Computed values

crystal; space group; case; theory; remark; result
monoclinic ordered Sr0.75Ca0.25HfO3; Pm, monoclinic; Eu substituting for Ca (Eu_{Ca}); r2SCAN with HSE06 band edges; Its formation energy is below zero at every Fermi level, so either the crystal takes up this defect in bulk, or a competing phase that would limit it isn't listed; "zero-phonon line for hole capture in charge state 0 3.05 eV; lattice relaxation energy for hole capture by the 0 charge state 0.87 eV; mean energy of the phonons coupled to hole capture by a centre of charge 0 50 meV; lower-bound estimate of the Huang–Rhys parameter S for hole trapping in charge state 0 17.4; classical activation barrier to radiationless hole capture at a centre of charge 0 1.37 eV; PL peak position for radiative hole capture by the 0 charge state 2.18 eV"
3C-SiC; -; Cr substituting for Si (Cr_{Si}); HSE06; -; "E_ZPL (electron capture, initial charge +1) 2.05 eV; lattice relaxation energy for electron capture by the +1 charge state 0.33 eV; mean phonon energy Eph for capture of an electron by the +1 charge state 94 meV; Huang–Rhys factor (lower bound) for electron capture in the +1 charge state 3.5; classical electron capture barrier ΔEb (initial charge +1) 2.28 eV; peak emission energy Eem for electron capture at charge +1 (if radiative) 1.73 eV"
orthorhombic BaLaAgSe2S; Cmcm, orthorhombic; S monovacancy (V_{S}); r2SCAN+rVV10 with HSE06 band edges; further charges may be stable; "E_ZPL (electron capture, initial charge +2) 1.36 eV; lattice relaxation energy for electron capture by the +2 charge state 0.43 eV; mean phonon energy Eph for capture of an electron by the +2 charge state 15 meV; Huang–Rhys factor (lower bound) for electron capture in the +2 charge state 29.2; classical electron capture barrier ΔEb (initial charge +2) 0.51 eV; peak emission energy Eem for electron capture at charge +2 (if radiative) 0.93 eV"
MgCd2S3; Imm2; S vacancy, site 4d at 0 0.16 0.24; r2SCAN with HSE06 band edges; -; "E_ZPL (electron capture, initial charge +1) 1.77 eV; mean phonon energy Eph for capture of an electron by the +1 charge state 12 meV; classical electron capture barrier ΔEb (initial charge +1) 0.05 eV"
monoclinic CaV2O6; C2/m, monoclinic; Nd substituting for Ca (Nd_{Ca}); r2SCAN with HSE06 band edges; further charges may be stable; "zero-phonon line for hole capture in charge state 0 3.44 eV; lattice relaxation energy for hole capture by the 0 charge state 0.36 eV; mean energy of the phonons coupled to hole capture by a centre of charge 0 98 meV; lower-bound estimate of the Huang–Rhys parameter S for hole trapping in charge state 0 3.7; PL peak position for radiative hole capture by the 0 charge state 3.08 eV"
monoclinic ZnP2S6; C2/c, monoclinic; In substituting for Zn (In_{Zn}); r2SCAN with HSE06 band edges; further charges may be stable; "zero-phonon line for hole capture in charge state -1 1.75 eV; lattice relaxation energy for hole capture by the -1 charge state 0.54 eV; mean energy of the phonons coupled to hole capture by a centre of charge -1 34 meV; lower-bound estimate of the Huang–Rhys parameter S for hole trapping in charge state -1 15.9; classical activation barrier to radiationless hole capture at a centre of charge -1 0.68 eV; PL peak position for radiative hole capture by the -1 charge state 1.21 eV"
BaHI3O9; P21/c; O vacancy, site 4e at 0.23 0.63 0.49; r2SCAN with HSE06 band edges; further charges may be stable; "E_ZPL (electron capture, initial charge +1) 3.07 eV; lattice relaxation energy for electron capture by the +1 charge state 0.85 eV; mean phonon energy Eph for capture of an electron by the +1 charge state 57 meV; Huang–Rhys factor (lower bound) for electron capture in the +1 charge state 15.0; classical electron capture barrier ΔEb (initial charge +1) 1.44 eV; peak emission energy Eem for electron capture at charge +1 (if radiative) 2.21 eV"
Cd2SeS; P-4m2; S on Cd's site; r2SCAN+rVV10 with HSE06 band edges; -; "E_ZPL (electron capture, initial charge +1) 1.30 eV; lattice relaxation energy for electron capture by the +1 charge state 0.57 eV; mean phonon energy Eph for capture of an electron by the +1 charge state 23 meV; Huang–Rhys factor (lower bound) for electron capture in the +1 charge state 25.3; classical electron capture barrier ΔEb (initial charge +1) 0.23 eV; peak emission energy Eem for electron capture at charge +1 (if radiative) 0.73 eV"
Be4Te3Se; P-4m2; Te vacancy, site 2f at 0.5 0.5 0.26; r2SCAN with HSE06 band edges; further charges may be stable; "zero-phonon line for hole capture in charge state 0 1.36 eV; lattice relaxation energy for hole capture by the 0 charge state 0.87 eV; mean energy of the phonons coupled to hole capture by a centre of charge 0 37 meV; lower-bound estimate of the Huang–Rhys parameter S for hole trapping in charge state 0 23.5; classical activation barrier to radiationless hole capture at a centre of charge 0 0.07 eV"
chalcopyrite CdSnP2; I-42d; interstitial Sn; r2SCAN+rVV10 with HSE06 band edges; further charges may be stable; "zero-phonon line for hole capture in charge state +1 0.83 eV; lattice relaxation energy for hole capture by the +1 charge state 0.65 eV"
rhombohedral ordered Mg0.5Cd0.5Se; R3m, rhombohedral; Se monovacancy (V_{Se}), site at 0 0 0.88, multiplicity 3, Wyckoff letter a; r2SCAN+rVV10 with HSE06 band edges; -; "zero-phonon line for hole capture in charge state +1 1.48 eV; mean energy of the phonons coupled to hole capture by a centre of charge +1 11 meV; classical activation barrier to radiationless hole capture at a centre of charge +1 0.03 eV"
K2Ca6Si4O15; P2/c; interstitial O; r2SCAN with HSE06 band edges; -; "E_ZPL (electron capture, initial charge 0) 3.76 eV; lattice relaxation energy for electron capture by the 0 charge state 4.25 eV"
monoclinic ordered ZnSiAs0.5P1.5; C2, monoclinic; P monovacancy (V_{P}), crystallographic site 2b, atomic coordinates (0, 0.74, 0.5); r2SCAN with HSE06 band edges; -; "E_ZPL (electron capture, initial charge +1) 0.99 eV; lattice relaxation energy for electron capture by the +1 charge state 0.19 eV; mean phonon energy Eph for capture of an electron by the +1 charge state 34 meV; classical electron capture barrier ΔEb (initial charge +1) 0.84 eV; peak emission energy Eem for electron capture at charge +1 (if radiative) 0.80 eV; emission linewidth at 300 K for electron capture by the +1 charge state 0.25 eV"
orthorhombic CsCdP3O9; Pnma, orthorhombic; antisite Cs on the Cd sublattice (Cs_{Cd}); r2SCAN with HSE06 band edges; further charges may be stable; "E_ZPL (electron capture, initial charge 0) 4.57 eV; lattice relaxation energy for electron capture by the 0 charge state 1.53 eV; mean phonon energy Eph for capture of an electron by the 0 charge state 80 meV; classical electron capture barrier ΔEb (initial charge 0) 1.51 eV; peak emission energy Eem for electron capture at charge 0 (if radiative) 3.04 eV; emission linewidth at 300 K for electron capture by the 0 charge state 0.86 eV"
orthorhombic BaLa2O4; Pnma, orthorhombic; interstitial O (O_{i}); r2SCAN with HSE06 band edges; further charges may be stable; "E_ZPL (electron capture, initial charge 0) 2.47 eV; classical electron capture barrier ΔEb (initial charge 0) 0.00 eV"
monoclinic SrNb2O6; -; Ti substituting for Nb (Ti_{Nb}), atomic position 4e: 0.48, 0.03, 0.36; r2SCAN with HSE06 band edges; -; "E_ZPL (electron capture, initial charge 0) 3.37 eV; lattice relaxation energy for electron capture by the 0 charge state 1.23 eV; mean phonon energy Eph for capture of an electron by the 0 charge state 57 meV; Huang–Rhys factor (lower bound) for electron capture in the 0 charge state 21.5; classical electron capture barrier ΔEb (initial charge 0) 0.93 eV; peak emission energy Eem for electron capture at charge 0 (if radiative) 2.14 eV"
triclinic ordered GeSe0.75S0.25; P-1, triclinic; Ti substituting for Ge (Ti_{Ge}), on the 2i (0.24, 0.62, 0.62) site; HSE06; further charges may be stable; "E_ZPL (electron capture, initial charge +1) 0.85 eV; lattice relaxation energy for electron capture by the +1 charge state 0.20 eV; mean phonon energy Eph for capture of an electron by the +1 charge state 24 meV; Huang–Rhys factor (lower bound) for electron capture in the +1 charge state 8.3; classical electron capture barrier ΔEb (initial charge +1) 0.50 eV; peak emission energy Eem for electron capture at charge +1 (if radiative) 0.64 eV"
3R-MoSeS; R3m; Mo vacancy; r2SCAN+rVV10 with HSE06 band edges; further charges may be stable; "zero-phonon line for hole capture in charge state -2 0.73 eV; lattice relaxation energy for hole capture by the -2 charge state 0.06 eV; PL peak position for radiative hole capture by the -2 charge state 0.67 eV; emission FWHM at 300 K for hole capture in charge state -2 0.13 eV"
tetragonal Ti2Ni2AlBi; I-42d, tetragonal; Al monovacancy (V_{Al}); r2SCAN with HSE06 band edges; -; "E_ZPL (electron capture, initial charge +2) 0.36 eV; lattice relaxation energy for electron capture by the +2 charge state 0.10 eV; mean phonon energy Eph for capture of an electron by the +2 charge state 21 meV; Huang–Rhys factor (lower bound) for electron capture in the +2 charge state 4.8; classical electron capture barrier ΔEb (initial charge +2) 0.17 eV; peak emission energy Eem for electron capture at charge +2 (if radiative) 0.26 eV"
Ga4AsP3; P-43m; interstitial P; r2SCAN with HSE06 band edges; -; "zero-phonon line for hole capture in charge state -1 1.03 eV; lattice relaxation energy for hole capture by the -1 charge state 0.28 eV; mean energy of the phonons coupled to hole capture by a centre of charge -1 24 meV; lower-bound estimate of the Huang–Rhys parameter S for hole trapping in charge state -1 11.4; classical activation barrier to radiationless hole capture at a centre of charge -1 0.50 eV; PL peak position for radiative hole capture by the -1 charge state 0.75 eV"
wurtsalt ZnZrN2; -; Nb substituting for Zr (Nb_{Zr}); r2SCAN with HSE06 band edges; further charges may be stable; "zero-phonon line for hole capture in charge state 0 2.30 eV; lattice relaxation energy for hole capture by the 0 charge state 0.52 eV; mean energy of the phonons coupled to hole capture by a centre of charge 0 69 meV; PL peak position for radiative hole capture by the 0 charge state 1.78 eV"
Zn2TeSe; I-42d; Se vacancy; r2SCAN+rVV10 with HSE06 band edges; further charges may be stable; "zero-phonon line for hole capture in charge state +1 1.32 eV; lattice relaxation energy for hole capture by the +1 charge state 1.05 eV; mean energy of the phonons coupled to hole capture by a centre of charge +1 11 meV; lower-bound estimate of the Huang–Rhys parameter S for hole trapping in charge state +1 91.2; classical activation barrier to radiationless hole capture at a centre of charge +1 0.02 eV"
Li4InAsO6; C2; Li on In's site; r2SCAN with HSE06 band edges; -; "E_ZPL (electron capture, initial charge -1) 2.97 eV; lattice relaxation energy for electron capture by the -1 charge state 1.48 eV; mean phonon energy Eph for capture of an electron by the -1 charge state 67 meV; Huang–Rhys factor (lower bound) for electron capture in the -1 charge state 22.3; classical electron capture barrier ΔEb (initial charge -1) 0.37 eV; peak emission energy Eem for electron capture at charge -1 (if radiative) 1.48 eV"
orthorhombic FeSe2; -; Fe monovacancy (V_{Fe}); r2SCAN with HSE06 band edges; further charges may be stable; "E_ZPL (electron capture, initial charge 0) 0.85 eV; lattice relaxation energy for electron capture by the 0 charge state 0.12 eV; mean phonon energy Eph for capture of an electron by the 0 charge state 32 meV; Huang–Rhys factor (lower bound) for electron capture in the 0 charge state 3.7; classical electron capture barrier ΔEb (initial charge 0) 1.10 eV; peak emission energy Eem for electron capture at charge 0 (if radiative) 0.73 eV"